DFT results

Crystal, Space group, System, Method, Result
Ag-Zn compound AgZn, No. 227, on the lattice of LiZn, LDA, DOS near EF (about ±0.2 eV) 0.220 states/eV per atom; mean Fermi speed 14.88 10⁵ m/s
thallium copper palladium chloride Tl2CuPdCl6, No. 4, -, r2SCAN+rVV10, mass per unit volume 5.30 g/cm3; E_coh 3.06 eV atom⁻¹
magnesium lead phosphide Mg2PbP2, No. 164, -, HSE06, calculated minimum direct band gap 1.20 eV
gadolinium gold oxide Gd3AuO6, No. 2, -, r2SCAN, net spin moment 0.00 Bohr magnetons per atom